Simulation summary

Mg3ZnS4 (P-43m) by DFT (r2SCAN) → volume of the conventional unit cell 174.5 Å³, number of atoms in the cell 8
In4Al2P3Sb2As (R3, no. 146) by DFT (r2SCAN) → unit cell volume (hexagonal axes, 36 atoms) 974.4 Å³, volume per atom 27.07 Å³
BeHg4S4Te (R3m, no. 160) by DFT-PBEsol → cell volume (hexagonal axes) 739.6 Å³, number of formula units Z 3
CaTi2N3 (Immm) by PET-OMat-S (machine-learned potential) → conventional cell volume 144.7 Å³, number of formula units Z 2
Tl3Bi2InTe6 (C2/m, no. 12) by r²SCAN+rVV10 → volume of the conventional unit cell 811.9 Å³, number of atoms in the cell 24, volume per atom 33.83 Å³
BiInF6 (R-3, no. 148) by DFT-PBEsol (remark: doubtful) → unit cell volume (hexagonal axes, Z = 3) 442.4 Å³
NbN (niobium mononitride) (I4_1md, no. 109) by CHGNet 0.3.0 (machine-learned potential) → unit-cell volume (Z = 4) 88.58 Å³
La2Sn3SiSb2 (Fmmm, no. 69) by DFT (r2SCAN) → conventional cell volume (32 atoms) 856.5 Å³, volume per atom 26.76 Å³
RbKSiTe2Se (C2/m) by r²SCAN+rVV10 → conventional cell volume (Z = 4) 862.8 Å³
ordered Sc0.75Al0.25N (C2/m, no. 12) by DFT (r2SCAN) → unit cell volume 171.4 Å³, number of atoms in the cell 16
(CH3NH3)2ZnBr4 (Cmce, no. 64) by HSE06+D3 → volume of the unit cell (Z = 4) 1106 Å³
Ni3Ag5Au4In4 (P-43m, no. 215) by MACE-MPA-0 (machine-learned potential) → volume of the conventional unit cell 278.1 Å³, number of atoms in the cell 16